Within r2SCAN+rVV10, Bi3O4 (I4/mmm) is found to have a heat of formation of -1.1 eV atom⁻¹.
In3Ga4NAs6 (R3m, rhombohedral) was studied in GGA-PBEsol, where its heat of formation equals -0.1 eV atom⁻¹.
Y4AsTe3 (Cmmm, orthorhombic) was studied in BEEF-vdW, where its heat of formation equals -1.4 eV atom⁻¹.
Within r²SCAN, Dy2Pt7In16 (Cmmm, orthorhombic) is found to have a heat of formation of -0.7 eV atom⁻¹.